Simulation summary

Y2CaTe4 in P2/m by r2SCAN+rVV10 → formation energy -1.7 eV per atom
CaSr2C3S in P21/m, no spin by r²SCAN → formation energy -0.8 eV per atom
YLuTl2Te4 in I-42m by HSEsol → formation energy -1.0 eV per atom
MnKCs2Cl6 in I4/mmm by r2SCAN+U+rVV10 → formation energy -1.9 eV per atom
LiAsSe2 in Cc by r²SCAN → formation energy -0.6 eV per atom
NaPt6Zn4In in P4/mmm by r²SCAN → formation energy -0.6 eV per atom
Rb2Mn3Se4 in Cm by r²SCAN → formation energy -1.2 eV per atom
ordered LaAs0.75P0.25 in Pm-3m by LDA → formation energy -1.5 eV per atom
SrO2H2 in P63mc by r2SCAN+rVV10 → formation energy -1.9 eV per atom [observed: SrO2H2 (Pnma): formation enthalpy = -228.7 kcal/mol (298 K)]
NbZnCsTe4 in I-4 by r²SCAN → formation energy -0.7 eV per atom
Mn2SrH6 in I41md by r²SCAN → formation energy -0.3 eV per atom
Pb2IBrF2 in P4mm by r2SCAN+rVV10 → formation energy -1.8 eV per atom
BeNiMn in I4mm by r²SCAN → formation energy -0.2 eV per atom
HfO2 in Pca21 by HSE → formation energy -3.6 eV per atom [observed: HfO2 (phase not stated): formation enthalpy = -1113.5 kJ/mol, or -3.8469 eV/atom (298 K)]
AlInBi2Se6 in R3m by optB86b-vdW → formation energy -0.5 eV per atom
CuKCO3 in P21/m by r2SCAN+rVV10 → formation energy -1.5 eV per atom
PbSb2O6 in R3 by r2SCAN+rVV10 → formation energy -1.3 eV per atom
Al4NiMgS8 in R3m by r²SCAN → formation energy -1.2 eV per atom
CuTlIn3 in P4/nmm by r²SCAN → formation energy 0.0 eV per atom
LaNiH4 in Cmcm by r²SCAN → formation energy -0.5 eV per atom
cubic perovskite NbSrO3 by r²SCAN → formation energy -3.1 eV per atom
CuMgAs in P4/nmm by HSEsol → formation energy -0.5 eV per atom
SnCuMg in F-43m by TPSS → formation energy -0.2 eV per atom
AuCaSb in F-43m by LDA → formation energy -0.9 eV per atom
TaNbN2 in I-42m by GGA-PBEsol → formation energy -1.2 eV per atom
Pa4BiTe3 in Im-3m, no spin by r²SCAN → formation energy -0.6 eV per atom
CuI in P3m1 by r2SCAN+D4 → formation energy -0.2 eV per atom [observed: CuI (F-43m): formation enthalpy = -67.8 kJ/mol, or -0.351 eV/atom (298.15 K)]
KLiMgTe2 in I-4m2 by r²SCAN → formation energy -1.2 eV per atom
L12 Pt3Zn in Pm-3m by GGA-PBEsol → formation energy -0.3 eV per atom
Ni4YP2 in P42/mnm by r2SCAN+rVV10 → formation energy -0.9 eV per atom
Ba5Te3F4 in P4/mmm by r²SCAN → formation energy -3.1 eV per atom
EuF2 in P63mc by r²SCAN → formation energy -4.0 eV per atom [observed: EuF2 (Fm-3m): formation enthalpy = -1188 kJ/mol, or -4.104 eV/atom]